Within HSE06, rhombohedral Al5In2As6P (R3m) is found to have a calculated band-gap energy of 1.7 eV.